Computed values

Within DFT (r2SCAN), SnTaO3 [C2] (at 300 K) is found to have a phononic part of the thermal conductivity of 3.4 W m-1 K-1, a κL (isotopically pure) of 3.4 W m-1 K-1, a lattice thermal conductivity at a crystallite size of 100 nm of 2.5 W m-1 K-1, a thermal diffusivity α (lattice only) of 1.7 mm²/s, a volumetric specific heat at constant volume of 1.94 MJ/(m³ K) and a heat-capacity-weighted anharmonic phonon linewidth as a percentage of frequency of 2.9. NaCaSiO3(OH) [P2_1, no. 4] was studied in GW (G0W0 from r2SCAN), where its theoretical Eg^dir equals 7.81 eV, its quasiparticle residue at the top of the valence band equals 0.80 and its QP weight at the CBM equals 0.87.